1. Al2PSb (P-4m2), +2.4% uniaxial strain along [110]: PBEsol ⟨ε<sub>⊥</sub>⟩ -0.784 %
2. rhombohedral ZrSiC<sub>2</sub> (R3m, no. 160), uniaxial strain ∥ [0001]: +1.5%: PBEsol ⟨ε<sub>⊥</sub>⟩ -0.365 %
3. hexagonal rhenium diboride, uniaxial strain ∥ [0001]: -1%: PBEsol ⟨ε<sub>⊥</sub>⟩ 0.149 %
4. ScGaO3 (R3c), -2% uniaxial strain along [0001]: PBEsol ⟨ε<sub>⊥</sub>⟩ 0.468 %
5. tetragonal Sc<sub>2</sub>AlN<sub>3</sub> (I4/mmm, no. 139), uniaxial strain ∥ [001]: +4.5%: PBEsol ⟨ε<sub>⊥</sub>⟩ -0.991 %
6. hexagonal MoP (molybdenum phosphide) (P-6m2, no. 187), uniaxial strain ∥ [11-20]: -1.5%: PBEsol ⟨ε<sub>⊥</sub>⟩ 0.377 %